Calculated properties

r²SCAN gives LuPdIn in P-62m a total spin moment of 0.00 μB per formula unit.
r²SCAN gives Mn2Fe3Al3 in Cmmm a total spin moment of 12.61 μB per formula unit.
r²SCAN+U gives Ca2NiV2O9 in P21/m a total spin moment of 0.00 μB per formula unit.
rev-vdW-DF2 gives In2NbMoS4 in P-6m2 a total spin moment of 0.00 μB per formula unit.
r²SCAN gives LiAlGe in P4/nmm a total spin moment of 0.00 μB per formula unit.
TASK gives KVHFI2 in Pmmm (remark: another spin order may be lower) a total spin moment of 2.00 μB per formula unit.
GGA-PBEsol gives NiAs-type CrSb (remark: other calculations of this phase find no net moment) a total spin moment of 2.85 μB per formula unit.
r²SCAN gives W2As3 in C2/m a total spin moment of 0.00 μB per formula unit.
r²SCAN gives Fe2RhP in I-4 a total spin moment of 5.66 μB per formula unit.
r²SCAN predicts that Na5NbO5 in C2/c has a total spin moment of 0.00 μB per formula unit.
r²SCAN predicts that Pr6IrO12 in R-3 (remark: 4f moments left out; the magnetic order is undecided) has a total spin moment of 3.00 μB per formula unit.
r²SCAN+rVV10 predicts that TlCuSe4 in P21/c has a total spin moment of 0.00 μB per formula unit.
HSE predicts that Tl3MnO6 in R-3 has a total spin moment of 0.98 μB per formula unit.
r²SCAN gives Ti2MoCo9 in R3m a total spin moment of 7.4 μB per formula unit.
r²SCAN gives Si6O5(PO4)5 in P1 (remark: the magnetic order is undecided) a total spin moment of 1.00 μB per formula unit.
HSE predicts that FePO in P21/c (remark: another spin order may be lower) has a total spin moment of 1.00 μB per formula unit.